Computed values

Calculations on Ga₂Al₃BN₂As₄ (Cm, monoclinic) with DFT-r2SCAN (remark: doubtful: the cell and its end members may not have kept one structure) yield an excess enthalpy over a mechanical mixture of P3m1 GaB₂NAs₂ and P3m1 GaAl₂NAs₂ of 70.99 meV/atom.